DFT (r2SCAN) gives Ca3MgTe4 (Pm-3m) a unit cell volume of 248.8 Å³ and a number of atoms in the cell of 8. revTPSS gives Sr2Pd6Ge (C2/m) a unit cell volume (18 atoms) of 335.5 Å³. DFT (r2SCAN) gives CaRhSn2 (Cmcm) a unit cell volume of 355.4 Å³ and a number of formula units Z of 4. DFT-PBEsol predicts that Rh2CoPb (I4/mmm) has a unit cell volume of 119.3 Å³ and a number of atoms in the cell of 8. r²SCANh gives Ag7Cu8InAl16S32 (Cm) a unit cell volume (128 atoms) of 2545 Å³. DFT (r2SCAN) predicts that WTiV2C4 (Pmm2) has a unit cell volume of 79.28 Å³, a number of formula units Z of 1 and a volume per atom of 9.910 Å³. DFT-PBE predicts that GeSi2P4 (P21/m) has a unit cell volume of 322.2 Å³, a number of formula units Z of 2 and a volume per atom of 23.01 Å³. PET-OMAD-S (machine-learned potential) gives Hg2STe (P-4m2) a unit cell volume of 119.2 Å³ and a number of atoms in the cell of 4. r²SCAN+rVV10 predicts that BaCuBi (P-6m2) has a unit cell volume of 90.93 Å³ and a number of formula units Z of 1. r²SCAN+rVV10 predicts that technetium(III) bromide (Pmmn) has a unit cell volume (Z = 4) of 436.6 Å³. optB86b-vdW gives YAl2 (Fd-3m) a unit cell volume of 481.9 Å³, a number of atoms in the cell of 24 and a volume per atom of 20.08 Å³. r²SCAN+rVV10 predicts that Ba6RhS2I3 (C2/m) has a unit cell volume (Z = 2) of 912.7 Å³. MS2 gives cubic perovskite rubidium calcium trifluoride a unit cell volume (5 atoms) of 88.60 Å³. r²SCAN+U predicts that FeSbO4 (Cm) has a unit cell volume (Z = 6) of 400.3 Å³. revPBE predicts that wolfram (Im-3m) has a unit cell volume of 32.52 Å³, a number of atoms in the cell of 2 and a volume per atom of 16.26 Å³. DFT-PBEsol predicts that ScIn2BN4 (R3m) has a unit cell volume (hexagonal axes) of 306.9 Å³, a number of atoms in the cell of 24 and a volume per atom of 12.79 Å³. hybrid DFT (HSE06) gives CdZn5Se2Te4 (P3m1) a unit cell volume (Z = 1) of 335.7 Å³ and a volume per atom of 27.97 Å³. r²SCAN+rVV10 gives RbNa2ScCl6 (C2) a unit cell volume (20 atoms) of 601.0 Å³. r²SCAN+rVV10 predicts that V2Si2O7 (P-1) has a unit cell volume of 117.6 Å³ and a number of formula units Z of 1. DFT (LDA) predicts that Ta2AgF12 (P-1) has a unit cell volume of 192.9 Å³ and a number of formula units Z of 1. DFT (r2SCAN) gives Sr5Ca3Si4 (Pm) a unit cell volume (12 atoms) of 372.0 Å³. DFT (r2SCAN) predicts that Zr4CuC2N (R-3m) has a unit cell volume (hexagonal axes) of 340.6 Å³, a number of formula units Z of 3 and a volume per atom of 14.19 Å³. r²SCAN+rVV10 predicts that CsNa2Tl3Cl6 (C2/m) has a unit cell volume (Z = 2) of 717.6 Å³ and a volume per atom of 29.90 Å³. r²SCAN+U predicts that K2CuMnF6 (Cmc21) has a unit cell volume of 554.0 Å³, a number of formula units Z of 4 and a volume per atom of 13.85 Å³. hybrid DFT (HSE06) gives Cs2TeAt6 (I4/mmm) a unit cell volume of 907.5 Å³ and a number of atoms in the cell of 18. SevenNet-l3i5+D3(BJ) (machine-learned potential) predicts that SrBi2O4 (R-3m) has a unit cell volume (hexagonal axes) of 402.0 Å³ and a number of formula units Z of 3. DFT (r2SCAN) predicts that ScBeB2 (P-3m1) has a unit cell volume of 82.96 Å³ and a number of formula units Z of 2. DFT (LDA) predicts that SiGe (P-6m2) has a unit cell volume of 83.39 Å³, a number of formula units Z of 2 and a volume per atom of 20.85 Å³. r²SCAN+rVV10 gives CsSc2Se4 (R-3m) a unit cell volume (hexagonal axes, Z = 6) of 1310 Å³. DFT-PBEsol predicts that PbCaTa2O6 (I-42m) has a unit cell volume (20 atoms) of 254.0 Å³ and a volume per atom of 12.70 Å³. r²SCAN+U gives MoO2 (Pbcn) a unit cell volume (Z = 4) of 138.5 Å³. r²SCAN+D3(BJ) predicts that foordite tin niobate has a unit cell volume of 463.3 Å³, a number of atoms in the cell of 36 and a volume per atom of 12.87 Å³.